beta-GaSe, sheet, 3-layer slab / PET-MAD-S 1.6+D3(BJ) (machine-learned potential) / energy of cleavage 0.31 J/m²
ReOCl₃ (space group C2/m, monoclinic) / r2SCAN+rVV10 / density ρ 4.94 g/cm3 / decomposition energy (negative if stable) 20 meV/atom / crystal binding energy relative to isolated atoms 4.08 eV/atom / electronic density of states at the Fermi level N(EF) 0.39 per eV per atom
wurtzite MgSe (space group P63mc) / PET-OMAD-S (machine-learned potential) / lowest zone-center optical phonon frequency (negative if imaginary) 42.08 1/cm
Mg5InGa (space group P4/mmm) / r2SCAN, from the optical spectrum / intraband plasma frequency 5.03 eV
Cr₂ScRb₄F₁₂ (space group I4₁md, tetragonal) / r2SCAN+U / formation energy from the elements -3.29 eV/atom
Pb2Sn3C5 (space group C2) / LAK / computed band gap Eg 0.21 eV
HfZrO4 (space group P21), (100) surface, 5.1 Å film / DFT (PBE) / mean distance to the closest neighbouring atom 2.005 Å / vertical distance between the film's topmost and bottommost nuclei 4.236 Å / shortest interatomic distance d_min 1.936 Å
CoKSi₂O₆ (space group C2, monoclinic) / DFT (r2SCAN) / density ρ 2.70 g/cm3 / decomposition energy (negative if stable) 107 meV/atom / crystal binding energy relative to isolated atoms 5.57 eV/atom